Calculated properties

Crystal; Symmetry; Case; Method; Surface EA [eV]
zinc-blende AlP; F-43m; (110) surface, ending in AlP over AlP, from the bulk band edges; HSE06; 3.91
double perovskite Ba2MgMoO6; -; (111) facet, top layer a half layer of Mg, then BaO3, from the bulk band edges; r2SCAN; 1.71
GdO2; No. 12; (110) facet, top layer O, then Gd, from the bulk band edges; r2SCAN; 1.10
YCuOTe; No. 129; (101) facet, top layer Te, then CuO, from the bulk band edges; HSE06; 3.09